First-principles data

crystal	symmetry	functional	remark	total magnetic moment per formula unit [μB]
IrMnMoSi	F4̄3m	PBEsol+SOC	doubtful	2.14
cupric molybdate-III	-	r2SCAN	-	0.00
KS₂Sc	R3̄m	r²SCAN+rVV10	-	0.00
Pt₂SnY	P6₃/mmc	r2SCAN	-	0.00